First-principles data

r2SCAN meta-GGA run on cubic ordered Cd₀.₂₅Zn₀.₇₅S [P-43m] finished: frequency-pressure slope of the highest phonon mode = 5.3 cm-1/GPa, Gruneisen parameter of the highest phonon mode = 1.19, min. Grüneisen γ (modes ≥ 50 cm-1) = -1.1, bulk modulus = 73 GPa